Calculated properties

DFT-r2SCAN run on Pd14CrV (#123) finished: 3d-projected local density of states at the Fermi level per eV per vanadium atom = 1.88, 3d-projected local density of states at the Fermi level per eV per chromium atom = 1.48, 4d-projected local density of states at the Fermi level per eV per palladium atom = 1.07
DFT-r2SCAN run on cubic Ca4Al6O16S finished: powder SHG coefficient = 0.31 pm/V, maximum SHG coefficient d for parallel pump and harmonic polarizations = 0.42 pm/V, n = 1.599, Miller's delta = 0.082 pm/V [measured: Ca4Al6O16S (cubic, distorted sodalite type, I4132): refractive index 1.569 (at 589 nm)]
DFT-r2SCAN run on Ca2Ni5C3 (P4/mbm) finished: imaginary dielectric function ε_2 (interband only) at 0.5 eV = 35, imaginary dielectric function ε_2 (interband only) at 0.75 eV = 35, imaginary dielectric function ε_2 (interband only) at 1 eV = 23, imaginary dielectric function ε_2 (interband only) at 1.25 eV = 23, imaginary dielectric function ε_2 (interband only) at 1.5 eV = 22, imaginary dielectric function ε_2 (interband only) at 2 eV = 12
DFT-r2SCAN run on YbSiN2 (#14) finished: magnetization M = 0.0 Bohr magnetons per atom
PBEsol+U run on EuHCl (P4/nmm), -0.5% uniaxial strain along [110] finished: computed electronic band gap = 1.9 eV
r2SCAN+rVV10 shifted to the HSE06 gap run on LaPb2TlS4 (#10) finished: computed optical absorption onset relative to E_g = 0.33 eV, lowest photon energy with direct absorption coefficient α_dir ≥ 10 μm⁻¹ = 2.44 eV, α_dir(589 nm) = 6.0 per μm, ideal PCE at 0.5 μm absorber thickness (direct transitions only) = 25.8 %
r2SCAN+U run on SnMnGeO5 (#15) (remark: has imaginary modes) finished: most imaginary phonon frequency = -86 1/cm, highest lattice vibrational frequency = 858 1/cm, highest longitudinal-optic mode frequency at the Brillouin zone centre = 845 1/cm
r2SCAN+rVV10 run on (110)-oriented Bi4Al2Sr3 surface (#15), top layer half a plane of Sr, then Bi finished: shift of the outer Sr atoms toward the vacuum, relative to the slab midplane = -0.32 Å
r2SCAN+rVV10 run on Ca3Na2Cl8 (#12) finished: n-type DOS effective mass = 0.51 m0, N_C (300 K) = 9e+18 cm^-3, energy distance from the lowest conduction band to the next = 0.06 eV, effective mass of holes = 4.4 m0, effective hole mass for density of states calculations = 7.2 m0, effective density of states in the valence band at room temperature = 4.8e+20 cm^-3
TM run on Nb5TaZr2S12 (#1) finished: formation energy from the elements = -1.2 eV per atom
BEEF-vdW run on HfSb (P4/nmm) (remark: doubtful: it includes the strain energy of another functional's geometry) finished: formation energy from the elements = -0.4 eV per atom
DFT-r2SCAN run on Ag2GeTeO6 (#146) finished: α_e = 1.30, polaronic binding energy of a conduction electron = 63 meV, m*_pol (electron) = 0.35 m0, α_h = 3.67, binding energy of the hole polaron = 186 meV
r2SCAN+U run on V6Cu7O19 (#2) finished: effective electron mass at 4° to the [111] direction = 8.2 m0, effective electron mass at 21° to the [11−1] direction = 23 m0
r2SCAN+rVV10 run on Ti(10-11) [P63/mmc] on a La2SiO5(010) [P21/c] substrate, coincidence cell 2 finished: shortest film–substrate distance = 1.96 Å, interfacial dipole shift = 2.10 eV
DFT-r2SCAN run on (101)-oriented Al2Cu2Te3Se surface (#5) finished: surface energy per unit area = 0.4 J m⁻²
r2SCAN+rVV10 run on PtCuTe4 (#10) finished: imaginary dielectric function ε_2 (interband only) at 3 eV = 9.0, imaginary dielectric function ε_2 (interband only) at 5 eV = 7.9